1. interstitial hydrogen atom at the interface of AlN grown on (0001)-oriented GaN, 2.85×10¹⁴ per cm²: hybrid DFT (HSE06) energy difference, interfacial interstitial minus principal interface site 0.00 eV, energy change on moving from the main interface site to an interstitial site in the interior of AlN 0.00 eV
2. B substituting for Ge or Si at the PtSi(110)/Si0.5Ge0.5(111) interface, 1.25×10¹⁴ per cm²: DFT (r2SCAN) (remark: an idealized interface; this method failed its lab check) relative energy (Ge site in bulk-like Si0.5Ge0.5 vs. main interface site) 0.54 eV, relative energy (Si site in bulk-like Si0.5Ge0.5 vs. main interface site) 0.54 eV, relative energy (Ge-site substitution in the 6th Si0.5Ge0.5 atomic layer vs. main interfacial site) 0.53 eV, energy on the Ge site in the third Si0.5Ge0.5 atomic layer relative to the main interface site 0.37 eV, E(Ge site, 2nd Si0.5Ge0.5 atomic layer) − E(main interface site) 0.50 eV, impurity energy on the Si sublattice in the first atomic plane of Si0.5Ge0.5, referenced to the principal interfacial site 0.43 eV
3. NiSi2(111) contact to Si(111) in the type-A epitaxial orientation, with aluminum substituted for silicon at the interface, 1.95×10¹⁴ per cm²: DFT (r2SCAN) (remark: an idealized interface; this method failed its lab check) relative energy (Si site in bulk-like NiSi2 vs. main interface site) -0.43 eV
4. Si(001)/NiSi(001) heterointerface with Sb atoms occupying Si sites, 1.12×10¹⁴ per cm²: DFT (r2SCAN) (remark: the contact is strongly strained; a lone dopant may differ; an idealized interface; this method failed its lab check) energy with respect to the main interfacial site when replacing Si in the silicon interior 1.23 eV, substitutional impurity energy in the seventh atomic plane of silicon, referenced to the principal interface site 0.99 eV, E_rel (substitutional, Si atomic layer 3, main interface site = 0) 0.44 eV, substitutional impurity energy in the second atomic plane of silicon, referenced to the principal interface site 0.00 eV, energy change on moving the impurity from the main interface site to a substitutional site in the first silicon atomic layer 0.01 eV, E(Si site, 2nd NiSi atomic layer) − E(main interface site) 0.28 eV